tetragonal Al2 S1 Si1 in I-42d, tetragonal
functional: mBEEF
volume of the conventional unit cell (Z = 4): 344.2 Å³
volume per atom: 21.51 Å³

Cd5SSe2Te2 in R3m
functional: HSE12s
volume of the unit cell (hexagonal axes, 30 atoms): 730.9 Å³
volume per atom: 24.36 Å³

hexagonal Nb1 Rb1 Te2 in P-6m2, hexagonal
functional: PET-OMat-S (machine-learned potential)
unit cell volume (4 atoms): 120.9 Å³
volume per atom: 30.22 Å³

orthorhombic Li1 Np2 Rb1 S4 in Cmcm, orthorhombic
functional: r2SCAN
conventional cell volume: 821.8 Å³
number of formula units Z: 4

K4Rb2Au4BrCl in I-4m2
functional: r2SCAN
unit cell volume: 752.6 Å³
number of formula units Z: 2
volume per atom: 31.36 Å³

NiAs-type BeSe
functional: HSE06
cell volume V (Z = 2): 58.40 Å³

tetragonal Hg1 Pb1 Se2 in I-42d, tetragonal
functional: LDA
unit cell volume (Z = 4): 519.0 Å³
volume per atom: 32.44 Å³

rhombohedral Cd1 O6 Sn2 Zn1 in R3, rhombohedral
functional: PBEsol
unit-cell volume (hexagonal axes): 358.4 Å³
number of formula units Z: 3

orthorhombic Al4 Au1 Ru3 in Pmmm, orthorhombic
functional: r2SCAN
volume of the conventional unit cell (8 atoms): 109.9 Å³

trigonal Cr1 In1 O6 W1 in P-31c, trigonal
functional: r²SCAN+U
cell volume: 204.5 Å³
number of formula units Z: 2
volume per atom: 11.36 Å³

hexagonal Ge1 Pd1 Ti1 in P-6m2, hexagonal
functional: PBEsol
conventional cell volume (Z = 1): 45.13 Å³

trigonal As1 Ba6 Rh2 in P-31m, trigonal
functional: r2SCAN
unit-cell volume (9 atoms): 434.3 Å³
volume per atom: 48.26 Å³